Computed values

AgRhF₆ (silver rhodium fluoride) (Fm3̄m, No. 225) by r²SCAN → magnetic moment per atom 0.25 Bohr magnetons per atom